[rSCAN] IrSiV [F4̄3m]: unit cell volume (12 atoms) = 186.6 Å³
[r²SCAN] PbS₂Sn [P2₁/m]: unit cell volume (Z = 2) = 210.2 Å³
[LDA] PZn [P1̄]: unit cell volume (Z = 2) = 68.32 Å³, volume per atom = 17.08 Å³
[r²SCAN] AuH₅Sr₃ [Cmcm]: unit-cell volume (36 atoms) = 615.2 Å³
[r²SCAN] AuGaO₄Zn₂ [P3m1]: cell volume (8 atoms) = 98.64 Å³
[PET-OMat-S (machine-learned potential)] NiRu₃W [Cm]: cell volume = 137.2 Å³, number of atoms in the cell = 10, volume per atom = 13.72 Å³
[r²SCAN] MgO₄Sc₂ [Fd3̄m]: cell volume = 669.2 Å³, number of atoms in the cell = 56, volume per atom = 11.95 Å³
[GGA-PBEsol] Pt3AgIn6 [P-3m1]: volume of the unit cell (10 atoms) = 202.3 Å³
[GGA-PBEsol] Mo₂Ta₃W [Amm2]: unit cell volume (12 atoms) = 197.0 Å³
[PET-MAD-S 1.6+D3(BJ) (machine-learned potential)] MoSeS (molybdenum sulfoselenide) [Pm]: cell volume V = 115.5 Å³, number of formula units Z = 2, volume per atom = 19.25 Å³
[GGA-PBEsol] MnMoSc₂ [P4mm]: unit cell volume (Z = 1) = 69.56 Å³
[GGA-PBE] In₃Pd₃Sn₂ [R3m]: unit-cell volume (hexagonal axes) = 540.6 Å³, number of formula units Z = 3